Computed values

compound; symmetry; system; functional; remark; result
CuPt2S4; P2/m; Se-for-S substitution (Se_S), Wyckoff 2n, x = 0.24, y = 0.5, z = 0.78, optimum growth conditions for this defect to form; r2SCAN with HSE06 band edges; -; formation energy in the 0 charge state with the Fermi level at the valence band maximum 0.02 eV
Bi2(SeO3)2(SeO4); C2/c; F-for-O substitution (F_O), Wyckoff position 8f (0.21, 0.4, 0.02), chemical potentials set by the host's decomposition products; r2SCAN with HSE06 band edges; -; "formation energy in the +1 charge state with the Fermi level at the valence band maximum -1.05 eV; formation energy in the 0 charge state with the Fermi level at the valence band maximum 1.27 eV; formation energy in the -1 charge state with the Fermi level at the valence band maximum 4.31 eV"
BaPdS2; Cmcm; P-for-S substitution (P_S), in the growth regime where the defect forms most readily; r2SCAN+rVV10 with HSE06 band edges; -; "formation energy in the +1 charge state with the Fermi level at the valence band maximum 1.60 eV; formation energy in the 0 charge state with the Fermi level at the valence band maximum 2.15 eV; formation energy in the -1 charge state with the Fermi level at the valence band maximum 3.28 eV"
K2AgSb3O9; Pn-3; Sb vacancy (V_Sb), in the growth regime where the defect forms most readily; r2SCAN with HSE06 band edges; -; "formation energy in the 0 charge state with the Fermi level at the valence band maximum 8.30 eV; formation energy in the -1 charge state with the Fermi level at the valence band maximum 8.94 eV; formation energy in the -2 charge state with the Fermi level at the valence band maximum 11.05 eV; formation energy in the -3 charge state with the Fermi level at the valence band maximum 14.29 eV; formation energy in the -4 charge state with the Fermi level at the valence band maximum 17.60 eV"
SnS2; Fd-3m; O-for-S substitution (O_S), in the growth regime where the defect forms most readily; r2SCAN with HSE06 band edges; -; "formation energy in the +2 charge state with the Fermi level at the valence band maximum 0.28 eV; formation energy in the +1 charge state with the Fermi level at the valence band maximum 0.45 eV; formation energy in the 0 charge state with the Fermi level at the valence band maximum 0.69 eV; formation energy in the -1 charge state with the Fermi level at the valence band maximum 3.19 eV; formation energy in the -2 charge state with the Fermi level at the valence band maximum 5.82 eV"
SrIn2Se4; Fddd; In vacancy (V_In), lattice site 32h, frac. coords 0.09 0.0 0.95, in the growth limit where the defect forms most readily; r2SCAN+rVV10 with HSE06 band edges; further charges may be stable; "formation energy in the +1 charge state with the Fermi level at the valence band maximum 1.11 eV; formation energy in the 0 charge state with the Fermi level at the valence band maximum 2.37 eV; formation energy in the -1 charge state with the Fermi level at the valence band maximum 3.34 eV; formation energy in the -2 charge state with the Fermi level at the valence band maximum 4.76 eV; formation energy in the -3 charge state with the Fermi level at the valence band maximum 6.61 eV"
Rb4ThMo4O16; C2/c; Y-for-Th substitution (Y_Th), in the growth regime where the defect forms most readily; r2SCAN with HSE06 band edges; -; "formation energy in the +1 charge state with the Fermi level at the valence band maximum 0.80 eV; formation energy in the 0 charge state with the Fermi level at the valence band maximum 1.66 eV; formation energy in the -1 charge state with the Fermi level at the valence band maximum 3.10 eV"
ordered Ba0.5Ca0.5Te2; P4/nbm; N-for-Te substitution (N_Te), in the growth regime where the defect forms most readily; r2SCAN+rVV10 with HSE06 band edges; -; "formation energy in the 0 charge state with the Fermi level at the valence band maximum 4.00 eV; formation energy in the -1 charge state with the Fermi level at the valence band maximum 4.03 eV"
huntite-type YAl3(BO3)4; -; Eu-for-Y substitution (Eu_Y), in the growth regime where the defect forms most readily; r2SCAN with HSE06 band edges; -; "formation energy in the 0 charge state with the Fermi level at the valence band maximum -0.06 eV; formation energy in the -1 charge state with the Fermi level at the valence band maximum 3.87 eV"
LaYZn2As2O2; P4mm; F-for-O substitution (F_O), in the growth regime where the defect forms most readily; r2SCAN with HSE06 band edges; further charges may be stable; formation energy in the 0 charge state with the Fermi level at the valence band maximum 1.07 eV
IrPS; P213; As-for-S substitution (As_S), in the growth regime where the defect forms most readily; r2SCAN with HSE06 band edges; -; "formation energy in the 0 charge state with the Fermi level at the valence band maximum 1.72 eV; formation energy in the -1 charge state with the Fermi level at the valence band maximum 1.95 eV"
α-Bi2O2(SeO3); -; Bi vacancy (V_Bi), 4c site at fractional coordinates (0.38, 0.25, 0.47), growth optimized for forming this defect; r2SCAN+rVV10 with HSE06 band edges; further charges may be stable; "formation energy in the +1 charge state with the Fermi level at the valence band maximum 3.06 eV; formation energy in the 0 charge state with the Fermi level at the valence band maximum 3.79 eV; formation energy in the -1 charge state with the Fermi level at the valence band maximum 5.06 eV; formation energy in the -3 charge state with the Fermi level at the valence band maximum 7.53 eV"
Au(SeO3)Cl; P-1; Co-for-Au substitution (Co_Au), Wyckoff position 2i (0.0, 0.58, 0.19), chemical potentials set by the decomposition products; r2SCAN+rVV10 with HSE06 band edges; -; "formation energy in the +1 charge state with the Fermi level at the valence band maximum 0.43 eV; formation energy in the 0 charge state with the Fermi level at the valence band maximum 0.99 eV; formation energy in the -1 charge state with the Fermi level at the valence band maximum 3.32 eV"
AgMg2InSe4; Cm; Ag on Mg's site, site 2a at 0.23 0 0.58, in the growth that favours it most; r2SCAN+rVV10 with HSE06 band edges; further charges may be stable; "formation energy in the 0 charge state with the Fermi level at the valence band maximum 0.53 eV; formation energy in the -1 charge state with the Fermi level at the valence band maximum 0.92 eV"
NdMoO4Br; P-1; Br-on-O antisite (Br_O), 2i, frac. coords. 0.19 0.43 0.7, growth conditions minimizing the defect's E_form; r2SCAN with HSE06 band edges; further charges may be stable; "formation energy in the +1 charge state with the Fermi level at the valence band maximum 0.11 eV; formation energy in the 0 charge state with the Fermi level at the valence band maximum 1.77 eV"
Na2PdO2; Immm; O vacancy (V_O), in the growth regime where the defect forms most readily; r2SCAN with HSE06 band edges; -; "formation energy in the 0 charge state with the Fermi level at the valence band maximum 1.15 eV; formation energy in the -1 charge state with the Fermi level at the valence band maximum 3.48 eV"
Bi2Ti2O7; C2/m; interstitial H, in the growth that favours it most; r2SCAN with HSE06 band edges; -; "formation energy in the +1 charge state with the Fermi level at the valence band maximum -1.73 eV; formation energy in the -1 charge state with the Fermi level at the valence band maximum 4.06 eV"
ordered Cd0.75Zn0.25S; P-43m; Li-for-Cd substitution (Li_Cd), in the growth regime where the defect forms most readily; r2SCAN with HSE06 band edges; -; "formation energy in the +1 charge state with the Fermi level at the valence band maximum 0.96 eV; formation energy in the 0 charge state with the Fermi level at the valence band maximum 1.19 eV; formation energy in the -1 charge state with the Fermi level at the valence band maximum 1.50 eV"
anatase TiO2; I41/amd; O self-interstitial (O_i), in the growth regime where the defect forms most readily; r2SCAN with HSE06 band edges; further charges may be stable; "formation energy in the +1 charge state with the Fermi level at the valence band maximum 1.83 eV; formation energy in the 0 charge state with the Fermi level at the valence band maximum 2.52 eV; formation energy in the -1 charge state with the Fermi level at the valence band maximum 5.35 eV; formation energy in the -2 charge state with the Fermi level at the valence band maximum 7.95 eV"
ordered Ga0.5Al0.5F3; R-3; Al-on-Ga antisite (Al_Ga), in the growth regime where the defect forms most readily; r2SCAN with HSE06 band edges; Its formation energy is below zero at every Fermi level, so either the crystal takes up this defect in bulk, or a competing phase that would limit it isn't listed; formation energy in the 0 charge state with the Fermi level at the valence band maximum -0.12 eV
CdSbP; C2; N-for-P substitution (N_P), in the growth regime where the defect forms most readily; r2SCAN+rVV10 with HSE06 band edges; -; "formation energy in the 0 charge state with the Fermi level at the valence band maximum 2.10 eV; formation energy in the -1 charge state with the Fermi level at the valence band maximum 3.31 eV; formation energy in the -2 charge state with the Fermi level at the valence band maximum 4.27 eV"
CaBi2O4; C2/c; Cl on O's site, site 8f at 0.1 0.06 0.28, in the growth that favours it most; r2SCAN with HSE06 band edges; -; "formation energy in the +1 charge state with the Fermi level at the valence band maximum -0.99 eV; formation energy in the 0 charge state with the Fermi level at the valence band maximum 2.21 eV; formation energy in the -1 charge state with the Fermi level at the valence band maximum 5.07 eV"
thortveitite-type In2Si2O7; -; O vacancy (V_O), 2c site at fractional coordinates (0, 0, 0.5), growth optimized for forming this defect; r2SCAN with HSE06 band edges; further charges may be stable; "formation energy in the +2 charge state with the Fermi level at the valence band maximum -5.04 eV; formation energy in the 0 charge state with the Fermi level at the valence band maximum 2.41 eV"
Li5TaO5; C2/m; C-for-O substitution (C_O), 2d site at (0, 0.5, 0.5), at the chemical potential limit giving the lowest defect formation energy; r2SCAN with HSE06 band edges; further charges may be stable; formation energy in the -2 charge state with the Fermi level at the valence band maximum 10.15 eV